Simulation summary

Formula & Symmetry & Case & Method & Remark & Result \\
\hline
CuV6O15 & P1 & - & r²SCAN+U, quasi-harmonic to first order & - & orientation-averaged CLTE at 300 K calculated with r²SCAN+U 6.8 10⁻⁶/K; r2SCAN+U mean CLTE, 300 K to 1000 K 7.5 10⁻⁶/K; r2SCAN+U Grüneisen parameter γ at 300 K 0.638; isochoric thermal pressure coefficient γV at 300 K from r2SCAN with a Hubbard U correction 1.62 MPa/K \\
Ta3V8Au & P3m1 & neutral Ta vacancy (next to 1 Au, 3 Ta and 12 V), 36-atom cell, from the pure elements & OFR2 & doubtful: it includes the strain energy of another functional's geometry & formation enthalpy 5.13 eV \\
LiCu2Sn & P6_3/mmc & - & r2SCAN & - & NN Cu–Cu separation 2.43 Å; Li–Cu nearest-neighbor distance 2.56 Å; Cu–Sn nearest-neighbor distance 2.57 Å \\
HfSn2PtS8 & C2/m & +3% biaxial strain in the (100) plane, other dimensions held & HSE06 & - & theoretical E_gap 1.59 eV \\
La3Mg3Ni2 & C2/m & - & r2SCAN & metallic, and in good metals electrons carry most of the heat & B/G ratio 2.22; P-wave velocity VP 3.84 km s⁻¹; vt 2.04 km s⁻¹; average speed of sound 2.27 km s⁻¹; Debye temperature θD 231 K; glass limit of κ_lat 0.51 W/mK \\
AuAsTe & Ima2 & - & HSE06 & - & theoretical E_gap 0.00 eV \\
C6H4BrNO3 & P2_1/c & - & r²SCAN+rVV10 & - & principal component of the electric field gradient at the nitrogen site -2.45 ×10²¹ V/m²; N quadrupolar asymmetry parameter ηQ 0.47; size of the N NMR quadrupolar coupling CQ 1.21 MHz; highest N NQR frequency 1.05 MHz; principal component of the electric field gradient at the bromine site 80.3 ×10²¹ V/m²; Br quadrupolar asymmetry parameter ηQ 0.12 \\
W3Mo2S7Se3 & Cm & freestanding sheet, 2 layers & rVV10 & - & energy of cleavage 0.49 J/m2 \\
wurtzite ZnO & P63mc & Rh on Zn's site & r²SCAN with HSE06 band edges & - & unpaired electron count at charge +3 0.00; unpaired electron count at charge +2 1; unpaired electron count at charge +1 2; unpaired electron count at charge 0 3 \\
ScMnRh2 & P4/mmm & - & r2SCAN & - & average imaginary part of the interband relative permittivity (800–2500 nm) 32 \\
amorphous Al$_{0.74}$Sr$_{0.26}$O$_{x}$ & - & - & r²SCAN+rVV10 & a learned potential made the glass & dielectric constant (electronic part) 2.80; static dielectric constant κ 10.1 \\
LiCa2RuO6 & P2_1/c & - & r2SCAN & - & Ru–O nearest-neighbor distance 1.88 Å; Li–O nearest-neighbor distance 2.02 Å; Ca–O nearest-neighbor distance 2.32 Å \\